Computed values

- Na₃SmTm₂O₆ (C2/m): DFT (r2SCAN) effective mass of holes in the b direction 2.9 m_0, hole effective mass along a 2.9 m_0, mh* (⊥ ab plane) 4.3 m_0